Compound  Space group  Method  Result
WFeIr2  Pmmm  DFT (r2SCAN)  site-projected magnetic moment of W -0.18 μ_B; site-projected magnetic moment of Fe 2.99 μ_B; site-projected magnetic moment of Ir 0.10 μ_B
Ba4Mn3AmO12  R-3m  r2SCAN+U  energy above the convex hull 0.0 meV atom⁻¹; mass density 6.86 g/cc; spin-orbit-corrected formation energy per atom -2.738 eV atom⁻¹
MgNiTa4O12  Cmmm  PBE0  mass density 8.12 g/cc; energy relative to the most stable decomposition products 1 meV atom⁻¹
KBiSeTe  R3m  GAM  ΔHf -0.60 eV atom⁻¹